{"compound": "Sn₂InPd₁₂", "space_group": "I4/m", "method": "DFT (PBEsol)", "unit cell volume (30 atoms) [Å³]": 462.4}
{"compound": "RbAgMoCl6", "space_group": "P312", "method": "r²SCAN+U+rVV10", "unit cell volume [Å³]": 271.9, "number of atoms in the cell": 9}
{"compound": "GaInS₃", "space_group": "C2/m", "method": "DFT (r2SCAN)", "unit cell volume (Z = 4) [Å³]": 436.8, "volume per atom [Å³]": 21.84}
{"compound": "MoPNSe₃", "space_group": "Pmma", "method": "r²SCAN+rVV10", "unit cell volume [Å³]": 280.7, "number of formula units Z": 2}
{"compound": "ZrAu₃NaTe₄", "space_group": "P4̄2m", "method": "DFT (PBEsol)", "unit cell volume [Å³]": 267.0, "number of formula units Z": 1}
{"compound": "ZrPt2S2Te4", "space_group": "P3m1", "method": "optB88-vdW", "unit cell volume (Z = 1) [Å³]": 229.5, "volume per atom [Å³]": 25.50}
{"compound": "BaSrNb2O6", "space_group": "Fm-3m", "method": "DFT (PBEsol)", "unit cell volume [Å³]": 530.0, "number of atoms in the cell": 40}
{"compound": "AlTlO₂", "space_group": "I4̄2d", "method": "hybrid DFT (HSE06)", "unit cell volume [Å³]": 244.5, "number of formula units Z": 4, "volume per atom [Å³]": 15.28}